First-principles data

- delta-SnAu (P6<sub>3</sub>/mmc), (11-20)-plane biaxial strain: +1.6%: GGA-PBEsol strain along the (11-20) plane normal -2.124 %
- wurtzite BP (P6<sub>3</sub>mc), (11-20)-plane biaxial strain: -1.2%: GGA-PBEsol strain along the (11-20) plane normal 0.288 %
- trigonal Ge<sub>5</sub>Si (P3m1), (11-20)-plane biaxial strain: +1.5%: GGA-PBEsol strain along the (11-20) plane normal -0.648 %
- trigonal TaGeSi (P3<sub>2</sub>12), (11-20)-plane biaxial strain: +2%: GGA-PBEsol strain along the (11-20) plane normal -0.917 %